Calculations on ZrPd$_{9}$Au$_{2}$ in P4/mmm, tetragonal with r2SCAN meta-GGA yield an unscreened Drude plasma frequency ħω_p of 4.10 eV, a smallest eigenvalue of the unscreened plasma frequency tensor of 3.94 eV, a plasmonic quality factor −ε$_{1}$/ε$_{2}$ at 633 nm of 0.25, a solar absorptance of an opaque sample of 36 %, a visible light transmission (VLT) through a 10 nm film of 22 % and a spectral width of the hyperbolic regime of 0.00 eV.
With r²SCAN+rVV10 shifted to the HSE06 gap, we obtain for Ag$_{2}$TcBr$_{4}$F$_{2}$ in P-1, triclinic a RI (long-wavelength limit) of 2.22, a high-frequency dielectric constant ε$_{∞}$ of 4.92, a refractive index at 589 nm of 2.41, a birefringence in the long-wavelength limit of 0.236, a birefringence (λ = 589 nm) of 0.403 and an optical absorption edge at 1 μm⁻¹ (direct transitions only) of 2.46 eV.
With r2SCAN meta-GGA, we obtain for PtCd$_{5}$ in Cmmm, orthorhombic (remark: without LO-TO splitting) a top zone-centre optical mode of 146 1/cm.
Calculations on Sc3Mn2RhSi3 in Amm2 with r2SCAN meta-GGA yield a largest sphere-integrated spin magnetisation of 3.51 μ_B and an energy of the most stable non-altermagnetic spin configuration with respect to the most stable altermagnetic one of -35 meV per magnetic atom.
Calculations on InMo$_{4}$Se$_{8}$ in F-43m, cubic with r2SCAN meta-GGA yield an energy above the convex hull of 36 meV/atom, a cohesive energy of the solid of 4.15 eV/atom and a mass density of 6.69 g/cm³.
Calculations on substitutional lithium on the cadmium site in CdGaSbSe in R3m, rhombohedral (under the most favorable growth conditions for the defect) with r²SCAN+rVV10 with HSE06 band edges yield a defect formation energy E^f for a mid-gap Fermi level of 0.33 eV.
Calculations on LaRh4Ir2 in I4/mmm with r2SCAN meta-GGA yield a shortest Ir–Ir distance of 2.61 Å, a shortest Rh–Rh distance of 2.66 Å and a shortest La–Rh bond length of 2.80 Å.
Calculations on MoPt$_{2}$ in Immm, orthorhombic with r2SCAN meta-GGA yield a pressure shift rate of the highest-frequency vibrational mode of 1.3 cm-1/GPa, a γ$_{i}$ of the highest-frequency mode of 2.16, a minimum mode Grüneisen parameter for frequencies at or above 50 cm-1 of 2.16 and an incompressibility of 294 GPa.